Simulation summary

With r²SCAN+rVV10, we obtain for RhSiSe3Cl (P21/m) a cell volume V of 1459 Å³, a number of atoms in the cell of 48 and a volume per atom of 30.39 Å³.
Calculations on Ta4NbVC2N4 (P3m1, #156) with MACE-MPA-0 (machine-learned potential) yield a cell volume V (12 atoms) of 128.9 Å³.
Calculations on TiSnPt2Se8 (Cm, #8) with HSE06+D3 yield a cell volume V (Z = 2) of 564.5 Å³ and a volume per atom of 23.52 Å³.
Calculations on MgY2Zn2Cd2 (C2/m, #12) with GAM yield a cell volume V of 327.1 Å³ and a number of atoms in the cell of 14.
Calculations on Sr7Mg (P4/mmm, #123) with r2SCAN meta-GGA yield a cell volume V of 414.5 Å³ and a number of formula units Z of 1.
With MACE-MPA-0 (machine-learned potential), we obtain for corundum-type Ga2O3 a cell volume V (hexagonal axes, Z = 6) of 298.8 Å³.
With r²SCAN+rVV10, we obtain for Rb2Mn3S4 (Ibam, #72) a cell volume V (36 atoms) of 864.7 Å³.
Calculations on NbTc2Ge (Cmcm, #63) with r2SCAN meta-GGA yield a cell volume V of 238.7 Å³ and a number of atoms in the cell of 16.
With PET-OMat-S (machine-learned potential), we obtain for Ce4CuPt3In2 (Amm2, #38) a cell volume V of 462.9 Å³ and a number of atoms in the cell of 20.
Calculations on LiZnP (P63mc, #186) with PET-OMAD-S (machine-learned potential) yield a cell volume V of 87.98 Å³, a number of atoms in the cell of 6 and a volume per atom of 14.66 Å³.
With PET-OMAD-S (machine-learned potential), we obtain for CaZnSi (P4/nmm, #129) a cell volume V of 118.6 Å³ and a number of formula units Z of 2.
With r2SCAN meta-GGA, we obtain for CuTaCl6 (R-3, #148) a cell volume V (hexagonal axes, 24 atoms) of 546.7 Å³.
Calculations on Pu2TeCl2 (R-3m, #166) with r²SCAN+rVV10 yield a cell volume V (hexagonal axes) of 448.1 Å³, a number of formula units Z of 3 and a volume per atom of 29.87 Å³.
With EAM (force field), we obtain for W5Ag (Cmmm) a cell volume V (Z = 2) of 197.3 Å³.
Calculations on Ag7Al (Fmmm, #69) with GFN1-xTB (tight binding) yield a cell volume V of 592.1 Å³ and a number of atoms in the cell of 32.
With r2SCAN meta-GGA, we obtain for Fe3Rh4Sb (P4/mmm) a cell volume V of 116.1 Å³ and a number of atoms in the cell of 8.
Calculations on Zr4TiMoN6 (P3m1, #156) with GGA-PBEsol yield a cell volume V (12 atoms) of 132.4 Å³ and a volume per atom of 11.03 Å³.
Calculations on NbMnC (I-4m2, #119) with GGA-PBEsol yield a cell volume V (Z = 4) of 144.3 Å³.
Calculations on AgHg2GaTe4 (I-42m) with r²SCAN+D3(BJ)-ATM+SOC yield a cell volume V (Z = 2) of 518.8 Å³.
With optB88-vdW, we obtain for calomel (HgCl) a cell volume V (8 atoms) of 224.8 Å³.
Calculations on ordered CuI0.25Br0.75 (P-43m, #215) with GFN1-xTB (tight binding) yield a cell volume V of 206.7 Å³ and a number of atoms in the cell of 8.
Calculations on BaSi2 (C2/m, #12) with GGA-PBEsol yield a cell volume V (12 atoms) of 293.5 Å³.
Calculations on RuZn3 (Pm-3m, #221) with r2SCAN meta-GGA yield a cell volume V (4 atoms) of 53.40 Å³.
Calculations on LiEuSiO4 (P21/c) with r2SCAN meta-GGA yield a cell volume V of 346.6 Å³, a number of atoms in the cell of 28 and a volume per atom of 12.38 Å³.